When trigonal InSiS3 (space group P-31m, #162) is calculated with vdW-DF3-opt2 (remark: without LO-TO splitting), the highest optical phonon frequency at Γ is 565 cm^-1.

When BiMg2RhO6 (space group R3) is calculated with r2SCAN (remark: without LO-TO splitting), the highest optical phonon frequency at Γ is 583 cm^-1.

We ran r2SCAN on monoclinic calcium sulfite (space group P21/c, #14) (remark: without LO-TO splitting) and found that its highest optical phonon frequency at Γ is 1011 cm^-1.

When tetragonal AgMgRbTe2 (space group I-4m2, #119) is calculated with r2SCAN (remark: without LO-TO splitting), the highest optical phonon frequency at Γ is 251 cm^-1.